Computed values

compound  symmetry  functional  remark  result  experiment
TlPF6  R-3, rhombohedral  DFT (r2SCAN)  -  distance to the convex hull 0.0 meV atom⁻¹; cohesion energy 4.05 eV per atom; density 5.04 g/cm³; formation energy with SOC -2.681 eV per atom  TlPF6 (cubic, Fm-3m): density 4.6 g/cm³
RbRhS2  R-3m, rhombohedral  DFT (r2SCAN)  -  distance to the convex hull 0.0 meV atom⁻¹; cohesion energy 3.93 eV per atom; density 4.97 g/cm³  -
C20H22O6  C2, monoclinic  r²SCAN+rVV10  -  distance to the convex hull 214 meV atom⁻¹; cohesion energy 4.89 eV per atom; density 1.48 g/cm³  -
C24H28I2N4Pd  P-1, triclinic  r²SCAN+rVV10  -  distance to the convex hull 166 meV atom⁻¹; cohesion energy 4.76 eV per atom; density 1.94 g/cm³; formation energy with SOC -0.061 eV per atom  -
WSb2O6  P21  DFT (r2SCAN)  -  distance to the convex hull 0.0 meV atom⁻¹; cohesion energy 5.18 eV per atom; density 6.77 g/cm³; formation energy with SOC -1.815 eV per atom  WSb2O6 (tungstibite, P21212): density 6.9 g/cm³ (single crystal)
Cd(NH3)2B6O10N2H6  Fdd2, orthorhombic  r²SCAN+rVV10  -  distance to the convex hull 0.0 meV atom⁻¹; cohesion energy 4.99 eV per atom; density 2.71 g/cm³  -
BaCu2Ge3O9·H2O  Cmcm, orthorhombic  r²SCAN+U  -  distance to the convex hull 0.0 meV atom⁻¹; density 5.11 g/cm³  -
Rb2HfF6  P4_2/mnm, tetragonal  DFT (r2SCAN)  -  distance to the convex hull 32 meV atom⁻¹; cohesion energy 5.13 eV per atom; density 3.94 g/cm³; formation energy with SOC -3.667 eV per atom  -
Hf2Fe2CoIrAl2  P-4m2, tetragonal  DFT (r2SCAN)  -  distance to the convex hull 81 meV atom⁻¹; cohesion energy 5.67 eV per atom; density 11.54 g/cm³; formation energy with SOC -0.538 eV per atom  -
U2ZrS6  C2/m  r²SCAN+rVV10  -  distance to the convex hull 87 meV atom⁻¹; cohesion energy 5.76 eV per atom; density 5.43 g/cm³  -
Gd3FeGaS7  P6_3, hexagonal  DFT (r2SCAN)  -  distance to the convex hull 8 meV atom⁻¹; cohesion energy 5.10 eV per atom; density 5.43 g/cm³  -
Ag2CdGeTe2Se2  C2  r²SCAN+rVV10  -  distance to the convex hull 34 meV atom⁻¹; cohesion energy 3.01 eV per atom; density 5.92 g/cm³; formation energy with SOC -0.243 eV per atom  -
C13H19AlCl2N2  C2/c, monoclinic  r²SCAN+rVV10  -  distance to the convex hull 137 meV atom⁻¹; cohesion energy 4.59 eV per atom; density 1.31 g/cm³  -
TbErAg2S4  Cmm2, orthorhombic  DFT (r2SCAN)  4f levels left out  distance to the convex hull 2 meV atom⁻¹; density 6.42 g/cm³  -
C11H11N3O2  P-1, triclinic  r²SCAN+rVV10  -  distance to the convex hull 351 meV atom⁻¹; cohesion energy 4.86 eV per atom; density 1.44 g/cm³  -
Ba3GeSe4  Pm, monoclinic  r²SCAN+rVV10  -  distance to the convex hull 123 meV atom⁻¹; cohesion energy 4.47 eV per atom; density 5.02 g/cm³  -
KSr2F6  Immm, orthorhombic  DFT (r2SCAN)  -  distance to the convex hull 51 meV atom⁻¹; cohesion energy 4.54 eV per atom; density 3.51 g/cm³  -
GaSeBr7  Pc  r²SCAN+rVV10  -  distance to the convex hull 0.0 meV atom⁻¹; cohesion energy 2.30 eV per atom; density 3.91 g/cm³  -
K3Na3ScCl8  R-3m, rhombohedral  r²SCAN+rVV10  -  distance to the convex hull 51 meV atom⁻¹; cohesion energy 3.59 eV per atom; density 2.13 g/cm³  -
ScTaCo2Sb2  Pmn2_1, orthorhombic  DFT (r2SCAN)  -  distance to the convex hull 10 meV atom⁻¹; cohesion energy 5.01 eV per atom; density 9.15 g/cm³; formation energy with SOC -0.581 eV per atom  -
CaPu(PO4)2  C2/m  DFT (r2SCAN)  -  distance to the convex hull 67 meV atom⁻¹; cohesion energy 5.86 eV per atom; density 4.88 g/cm³  -
CdSiSb2  I-42d, tetragonal  r²SCAN+rVV10  -  distance to the convex hull 79 meV atom⁻¹; cohesion energy 2.90 eV per atom; density 5.33 g/cm³; formation energy with SOC 0.039 eV per atom  -
Na2ZnV2O7  P-42_1m, tetragonal  DFT (r2SCAN)  -  distance to the convex hull 12 meV atom⁻¹; cohesion energy 5.08 eV per atom; density 3.14 g/cm³  -
PrCu3Fe4O12  Im-3, cubic  r²SCAN+U  4f levels left out  distance to the convex hull 18 meV atom⁻¹; density 6.08 g/cm³; total magnetic moment without the 4f contribution 0.00 μB per formula unit  -